Simulation summary

Compound	Theory	Remark	Result
Mo(110)/Pb-ended tetragonal perovskite-type PbTiO₃(100) interface	r2SCAN+rVV10	this method failed its lab check	work of separation 1.24 J/m^2; W_ad (capped at 2γ_metal) 1.24 J/m^2; Young contact angle θ_Y 129 deg
Pm3̄m SrTiO₃(100) with a Fm3̄m VN(100) overlayer	r2SCAN+rVV10	this method failed a lab check: work of separation	work of separation 2.12 J/m^2
Fm-3m BaO(100) on Fm-3m SnF3(100)	r2SCAN+rVV10	-	work of separation 0.625 J/m^2; minimum atom–atom distance between film and substrate 1.99 Å; interface dipole barrier -2.64 eV
Pbam Y₄C₅(010) with an Im3̄m Na(110) overlayer	r2SCAN+rVV10	-	work of separation 1.04 J/m^2; minimum atom–atom distance between film and substrate 2.44 Å; V_CPD 0.119 eV
P-421c Pd4S(100) on R-3m KErS2(10-14)	r2SCAN+rVV10	this method failed a lab check: work of separation	work of separation 1.36 J/m^2
Cmcm ZrGe2(001) on Cm B4C(010), fit 2	r2SCAN+rVV10	this method failed a lab check: work of separation	work of separation 2.84 J/m^2
P4̄2₁m BaTe₃(001) with a Pm3̄m YMg(100) overlayer	r2SCAN+rVV10	this method failed a lab check: work of separation	work of separation 2.77 J/m^2
R3̄ MgTiO₃(0001) with a R3̄m GeSb₂Te₄(0001) overlayer	r2SCAN+rVV10	-	work of separation 0.37 J/m^2; minimum atom–atom distance between film and substrate 3.08 Å; interface dipole barrier -0.22 eV
P6₃/mmc Ru(101̄1) with a P6₂22 NbGe₂(101̄1) overlayer	r2SCAN+rVV10	-	work of separation 4.48 J/m^2; minimum atom–atom distance between film and substrate 2.43 Å; V_CPD -0.486 eV
P4mm BaTiO₃(100) with a P3̄m1 La₂O₃(0001) overlayer	r2SCAN+rVV10	-	work of separation 1.55 J/m^2; minimum atom–atom distance between film and substrate 1.81 Å; interface dipole barrier -0.90 eV
Pm-3m SrTl(110) on Cmcm Zr3AlN(001)	r2SCAN+rVV10	-	work of separation 1.69 J/m^2; minimum atom–atom distance between film and substrate 2.81 Å; V_CPD -0.77 eV
K(110)/Ta-ended ε-Fe2N-type Ta₂N(0001) interface	r2SCAN+rVV10	-	work of separation 1.26 J/m^2; W_ad (capped at 2γ_metal) 0.26 J/m^2; Young contact angle θ_Y 0 deg; interfacial distance 3.16 Å
R3m GeTe(112̄0) with a Fm3̄m CaO(100) overlayer	r2SCAN+rVV10	-	work of separation 0.493 J/m^2; minimum atom–atom distance between film and substrate 1.84 Å; interface dipole barrier -1.64 eV
P63/mmc Re(0001) on Pa-3 SrN2O6(111)	r2SCAN+rVV10	this method failed a lab check: work of separation	work of separation 2.15 J/m^2
Sb(0001) on MgO(110) (rock salt structure)	r2SCAN+rVV10	this method failed a lab check: a work of adhesion's change between two substrates	work of separation 0.56 J/m^2; W_ad (capped at 2γ_metal) 0.56 J/m^2; Young contact angle θ_Y 31 deg
I4̄2d CuGaS₂(110) with an I4/mmm WSi₂(101) overlayer	r2SCAN+rVV10	this method failed a lab check: work of separation	work of separation 1.40 J/m^2
Fd3̄m Ge(110) with a P4̄m2 InGaP₂(100) [zincblende (110)] overlayer	r2SCAN+rVV10	-	work of separation 2.22 J/m^2; d_min across the interface 2.35 Å; interface dipole potential step 0.08 eV
Cu(111) on Si-ended RuSi(111) (caesium chloride structure)	r2SCAN+rVV10	-	work of separation 2.94 J/m^2; W_ad (capped at 2γ_metal) 2.94 J/m^2; Young contact angle θ_Y 54 deg; interfacial distance 1.80 Å
Pm3̄m TlBr(110) with a P4̄m2 InGaSb₂(100) [zincblende (110)] overlayer	r2SCAN+rVV10	-	work of separation 0.314 J/m^2; minimum atom–atom distance between film and substrate 2.85 Å; interface dipole barrier 0.457 eV
P42/nmc ZrO2(001) on I4/mmm Rb2CaH4(001)	r2SCAN+rVV10	-	work of separation 0.352 J/m^2; minimum atom–atom distance between film and substrate 1.99 Å; interface dipole barrier 1.46 eV
I4/mmm TaNi₂(112) with a Pm3̄m TiRu(110) overlayer, coincidence cell 3	r2SCAN+rVV10	-	work of separation 4.91 J/m^2; minimum atom–atom distance between film and substrate 2.34 Å; V_CPD 0.0811 eV
P4/nmm BaHBr(001) with a Fm3̄m BaS(100) overlayer, coincidence cell 2	r2SCAN+rVV10	-	work of separation 0.236 J/m^2; minimum atom–atom distance between film and substrate 3.59 Å; interface dipole barrier -0.519 eV
Fm3̄m NaBr(100) with a Pm3̄m FeRh(100) overlayer	r2SCAN+rVV10	this method failed a lab check: work of separation	work of separation 0.725 J/m^2
Mo(110)/Ti-ended tetragonal perovskite-type PbTiO₃(100) interface	r2SCAN+rVV10	this method failed its lab check	work of separation 2.26 J/m^2; W_ad (capped at 2γ_metal) 2.26 J/m^2; Young contact angle θ_Y 109 deg
P42/mnm SnO2(100) on P-43m Cu3NbSe4(110)	r2SCAN+rVV10	-	work of separation 0.778 J/m^2; minimum atom–atom distance between film and substrate 1.91 Å; interface dipole barrier 1.13 eV
P-3m1 Sb2Te(0001) on Pnma Sb2S3(100)	r2SCAN+rVV10	this method failed a lab check: work of separation	work of separation 0.26 J/m^2
P4/nmm LaOCl(001) on P42/mnm SnO2(110)	r2SCAN+rVV10	-	work of separation 0.55 J/m^2; minimum atom–atom distance between film and substrate 2.63 Å; interface dipole barrier -0.77 eV
P6₃/mmc K₃Bi(101̄0) with a Cmcm Pd₃S(110) overlayer	r2SCAN+rVV10	this method failed a lab check: work of separation	work of separation 1.14 J/m^2
Imm2 Cu2GeTe3(010) on P63/m Ba4Ta2O9(10-10)	r2SCAN+rVV10	this method failed a lab check: work of separation	work of separation 0.533 J/m^2
Cmcm SrSn(010) on Pm-3n Mo3Ga(110)	r2SCAN+rVV10	-	work of separation 2.05 J/m^2; minimum atom–atom distance between film and substrate 2.76 Å; V_CPD -1.77 eV
Pnma Sb₂Se₃(100) with a P2₁/c NdS₂(100) overlayer	r2SCAN+rVV10	-	work of separation 0.375 J/m^2; minimum atom–atom distance between film and substrate 3.11 Å; interface dipole barrier 0.312 eV
F-43m BAs(110) on Pm-3m Ca3BiN(100), fit 2	r2SCAN+rVV10	-	work of separation 1.50 J/m^2; minimum atom–atom distance between film and substrate 1.44 Å; interface dipole barrier 2.21 eV